[SevenNet-0 (machine-learned potential)] Ir₃CuAl₃ [R3m]: unit cell volume (hexagonal axes, Z = 3) = 306.0 Å³
[r2SCAN meta-GGA] Zr₃CuC [Cmcm]: conventional cell volume (Z = 4) = 343.6 Å³, volume per atom = 17.18 Å³
[PBE+D3(BJ)] In2Te3 [C2/m]: cell volume = 616.9 Å³, number of atoms in the cell = 20
[r2SCAN+U] AgCr₃O₉ [C222₁]: cell volume V = 786.8 Å³, number of formula units Z = 4
[DFT (PBEsol)] B₇AlN₄P₄ [P3m1]: cell volume V (Z = 1) = 149.4 Å³
[r2SCAN+rVV10] CaLu₂O₄ [Pnma]: unit-cell volume (Z = 4) = 362.9 Å³, volume per atom = 12.96 Å³
[r2SCAN meta-GGA] Ni₃Cu [I4/mmm]: cell volume (Z = 2) = 85.52 Å³, volume per atom = 10.69 Å³
[DFT (PBE)] Sc₂FeBiO₆ [R3]: volume of the conventional unit cell (hexagonal axes) = 377.6 Å³, number of atoms in the cell = 30